Compound; Symmetry; Method; Distance to the next valence band [eV]
BF₅Li₂; I4₁/amd; r²SCAN; 0.00
C16H13Cl; P-1; r²SCAN+rVV10; 0.03
I₃Sc; R3̄; r²SCAN+rVV10; 0.00
Bi₂STe₂; R3m; r²SCAN+rVV10; 0.48
C4H3BrO4; P-1; r²SCAN+rVV10; 0.01
LiO₂Sm; P2₁/c; r²SCAN; 0.17
AgCl₆HfK; P3̄1c; r²SCAN+rVV10; 0.00
AcB₂O₆Sc; R3̄; r²SCAN; 0.18
Cu₃PSSe₃; Cm; r²SCAN; 0.00
Ba₃Nb₂O₉Sr; P3̄m1; r²SCAN; 0.02
Ca₂F₆RbTl; Fm3̄m; r²SCAN; 0.70
CeCs₂PbSe₄; P2/m; r²SCAN+rVV10; 0.49